DFT results

β-LaS2 / r2SCAN meta-GGA / spontaneous polarization Ps: 0.0 μC/cm²
Bi2NiMnO6 (C2/c) / r2SCAN+U / spontaneous polarization Ps: 0.0 μC/cm²
monoclinic BiMnO3 (C2/c) / r2SCAN+U / spontaneous polarization Ps: 0.0 μC/cm² [observed: BiMnO3 (phase not stated): spontaneous polarisation = 0.12 μC/cm² (polycrystal, 87 K, P-E hysteresis loop)]
Hg3CdS4 (Pmn21) / r2SCAN+rVV10 / spontaneous polarization Ps: 52.3 μC/cm² / barrier height for polarisation switching, upper bound: 82.4 meV/atom / upper bound to the double-well depth of the polar distortion: 82.4 meV/atom / upper bound on the theoretical polarization switching field: 16.6 MV/cm / E_nonpolar − E_polar: 82.4 meV/atom